| Compound | Symmetry | Method | Longest Sn–neighbour distance in the first coordination sphere [Å] |
|---|---|---|---|
| PdSn4 | Ccce | r²SCAN | 2.816 |